At the PBEsol level, Ga4N3F3 (Cm) shows a unit-cell volume of 221.4 Å³ and a number of formula units Z of 2.